DFT results

Within r²SCAN+rVV10, NaCuSe (No. 129) is found to have a ΔH_f of -0.71 eV atom⁻¹. Within r²SCAN, Na2HoIn3 (P-3m1) is found to have a ΔH_f of -0.30 eV atom⁻¹. Within r²SCAN, Cs2Ca3Ge8 (No. 148) is found to have a ΔH_f of -0.40 eV atom⁻¹. Within PBE, TiNb3 (No. 225) is found to have a ΔH_f of 0.04 eV atom⁻¹. In the lab, Ca(OH)2 (P-3m1) shows a formation enthalpy of -2.05 eV/atom (298 K). Ca(OH)2 (No. 31) was studied in r²SCAN+rVV10, where its ΔH_f equals -2.02 eV atom⁻¹. Within r²SCAN, Ca2TiSnO6 (No. 123) is found to have a ΔH_f of -2.88 eV atom⁻¹. PtBeZn (P4/nmm) was studied in r²SCAN, where its ΔH_f equals -0.50 eV atom⁻¹. Within r²SCAN, Zr2HgGe2Te2 (No. 139) is found to have a ΔH_f of -0.75 eV atom⁻¹. Within r²SCAN, Pd3Al7 (No. 229) is found to have a ΔH_f of -0.55 eV atom⁻¹. Within r²SCAN+rVV10, Fe3PdPt2 (Cmmm) is found to have a ΔH_f of -0.27 eV atom⁻¹. Within HSE06, elpasolite Cs2NaScBr6 is found to have a ΔH_f of -1.95 eV atom⁻¹. Within r²SCAN, Sr2CrO3 (Immm) is found to have a ΔH_f of -2.69 eV atom⁻¹.